Simulation summary

| formula | space group | method | 4d orbital population per Y atom (occupied states) | occupied Y 4d band center relative to the Fermi level [eV] | 3d orbital population per Co atom (occupied states) | occupied Co 3d band center relative to the Fermi level [eV] | 3d orbital population per Ni atom (occupied states) | occupied Ni 3d band center relative to the Fermi level [eV] |
|---|---|---|---|---|---|---|---|---|
| YCoNi | #187 | r2SCAN meta-GGA | 2.2 | -2.36 | 7.9 | -2.07 | 8.9 | -2.07 |